Computed values

trigonal Mg$_{2}$SSe (No. 156) | DFT (LDA) | unit-cell volume: 93.97 Å³ | number of formula units Z: 1
TaGeTe4 (Cmc21) | rVV10 | volume of the conventional unit cell: 707.5 Å³ | number of formula units Z: 4
rhombohedral BaO$_{9}$Sr$_{2}$Tl$_{4}$ (No. 155) | DFT-PBEsol | volume of the conventional unit cell (hexagonal axes): 777.5 Å³ | number of formula units Z: 3
tetragonal Cd$_{2}$SeTe (No. 115) | DFT (r2SCAN) | conventional cell volume: 127.9 Å³ | number of formula units Z: 1
monoclinic Bi$_{4}$ClI$_{3}$Te$_{4}$ (No. 8) | r²SCAN+D4 | volume of the unit cell: 913.7 Å³ | number of formula units Z: 2
monoclinic Al$_{3}$Cu$_{3}$S$_{2}$Se$_{4}$ (No. 8) | SevenNet-0 (machine-learned potential) | volume of the unit cell: 508.8 Å³ | number of atoms in the cell: 24
rutile germania | MACE-MPA-0 (machine-learned potential) | conventional cell volume: 58.37 Å³ | number of atoms in the cell: 6
rock-salt MgSe (Fm-3m) | CHGNet 0.3.0 (machine-learned potential) | volume of the conventional unit cell (Z = 4): 166.2 Å³ | volume per atom: 20.78 Å³
orthorhombic CsF$_{3}$MoO$_{2}$ (No. 74) | DFT (r2SCAN) | volume of the unit cell (28 atoms): 514.1 Å³
trigonal Rb$_{2}$S$_{4}$ScY (No. 164) | DFT (r2SCAN) | volume of the conventional unit cell: 206.8 Å³ | number of formula units Z: 1 | volume per atom: 25.85 Å³
rock-salt potassium bromide | vdW-DF-cx | unit cell volume (8 atoms): 287.6 Å³
orthorhombic ordered Mg$_{0.75}$Cd$_{0.25}$Pt (No. 69) | MACE-MPA-0 (machine-learned potential) | volume of the conventional unit cell: 521.9 Å³ | number of atoms in the cell: 32 | volume per atom: 16.31 Å³
monoclinic GaIn$_{2}$N$_{4}$Y (No. 6) | DFT-PBEsol | unit-cell volume (8 atoms): 119.1 Å³
diamond cubic Si (Fd-3m) | r²SCAN+rVV10 | unit cell volume: 160.3 Å³ | number of atoms in the cell: 8
trigonal ordered ZnSe$_{0.5}$S$_{0.5}$ (No. 156) | r²SCAN+rVV10 | volume of the conventional unit cell (4 atoms): 83.52 Å³
tetragonal FeIrMn$_{2}$ (No. 119) | DFT (r2SCAN) | cell volume V: 107.8 Å³ | number of atoms in the cell: 8
V6IrGa (Pm-3) | DFT (r2SCAN) | unit cell volume: 107.3 Å³ | number of formula units Z: 1
trigonal S$_{2}$Se$_{2}$SnV (No. 156) | PBE+D3(BJ) | cell volume V (6 atoms): 126.4 Å³
β-Si3N4 (P63/m) | PBE+D3 | unit cell volume: 147.5 Å³ | number of formula units Z: 2
Pt3ZnNi2 (C2/m) | MACE-MPA-0 (machine-learned potential) | volume of the conventional unit cell: 165.0 Å³ | number of formula units Z: 2
trigonal Mg$_{2}$Sb$_{2}$Yb (No. 164) | DFT-PBEsol | unit cell volume: 135.3 Å³ | number of atoms in the cell: 5
TaNb2P3 (Immm) | PET-MAD-S 1.6 (machine-learned potential) | unit cell volume (Z = 2): 198.4 Å³
triclinic GeSeSnTe (No. 1) | DFT-PBE | unit cell volume: 236.3 Å³ | number of formula units Z: 2
Tl2SCl4IBr (I4mm) | DFT (r2SCAN) | volume of the unit cell (18 atoms): 522.3 Å³